Calculated properties

When LuBiO4 (C2/c) is calculated with PBEsol, the cell volume V (24 atoms) is 302.9 Å³. When CaLa2Sn5 (Cmcm) is calculated with r²SCAN, the unit cell volume is 919.4 Å³ and the number of atoms in the cell is 32. When Na3TeF (Pm-3m) is calculated with r2SCAN+D4, the unit cell volume is 100.3 Å³ and the number of formula units Z is 1. When La2RhIn6Sn2 (P4/mmm) is calculated with r²SCAN, the cell volume (Z = 1) is 279.6 Å³.